DFT results

1. ZnMn4Fe2O7 (P-1): r²SCAN+U heat of formation -1.76 eV atom⁻¹
2. AuIn2Sn (P-6m2), in the AuAg2Sn lattice: PBEsol (remark: doubtful) average Fermi velocity 11.03 10⁵ m/s
3. Pt2Ga2Ge2S5 (Cmc21): a learned potential, on a structure that the potential relaxed and DFT didn't volume after relaxation with a machine-learning interatomic potential instead of DFT 18.07 Å³/atom, MLIP formation energy (MLIP-relaxed structure, no DFT relaxation) -0.657 eV atom⁻¹, machine-learned force field energy above the hull of competing phases (MLFF-optimised geometry, not optimised by DFT) 105 meV atom⁻¹
4. B2 YZn (Pm-3m): revPBE DOS within ~0.2 eV of E_F 1.104 states/eV per atom, average Fermi velocity 3.199 10⁵ m/s